DFT results

When Ca<sub>12</sub>Be<sub>17</sub>O<sub>29</sub> [F-43m, #216] is calculated with r²SCAN shifted to the HSE06 gap, the direct optical absorption onset E<sub>onset</sub> at 10 μm⁻¹ is 7.49 eV, the direct contribution to the absorption coefficient at 589 nm is 0.00 per μm and the photovoltaic efficiency limit of a 0.5 μm film from direct optical transitions is 0.0 %.
We ran r²SCAN+U shifted to the HSE06 gap on Ga<sub>2</sub>V<sub>2</sub>O<sub>7</sub> [C2/c, #15] and found that its refractive index in the long-wavelength limit is 2.20, its electronic contribution to the dielectric constant is 4.83, its refractive index at a wavelength of 589 nm is 2.48, its double refraction at long wavelengths is 0.549, its Δn at 589 nm is 1.058 and its direct optical absorption onset E<sub>onset</sub> at 1 μm⁻¹ is 2.46 eV.
When LaZn<sub>3</sub>Al [I4mm, #107] is calculated with PBEsol, the C<sub>33</sub> is 112.1 GPa, the C<sub>44</sub> is 51.14 GPa, the ν<sub>VRH</sub> is 0.264, the polycrystalline longitudinal sound velocity is 4.680 km s⁻¹, the transverse wave speed c<sub>T</sub> in a polycrystalline solid is 2.650 km s⁻¹ and the Θ<sub>D</sub> (elastic) is 327.6 K.
When SiGeO<sub>4</sub> [C2/c, #15] is calculated with HSE06+BSE, the binding energy of the lowest zero-momentum exciton is 1.054 eV and the 589 nm refractive index with excitonic contributions included is 1.709.
We ran r2SCAN on Mg<sub>4</sub>Ru [I4/m, #87] and found that its closest Mg–Ru contact distance is 2.70 angstrom.
When CaPt<sub>3</sub>As [I4mm, #107] is calculated with r2SCAN, the DOS(E<sub>F</sub>) (with SOC) is 0.55 per eV per atom.
When ZrCuIn [F-43m] is calculated with HSE06, the calculated band gap including spin-orbit coupling is 0.00 eV.
When Sn<sub>3</sub>S<sub>4</sub>Te<sub>2</sub> [P-3m1, #164] (fixed Ti<sub>3</sub>S<sub>4</sub>Te<sub>2</sub> cell) is calculated with TPSS, the electronic density of states near the Fermi level (within about 0.2 eV) is 0.391 states/eV per atom.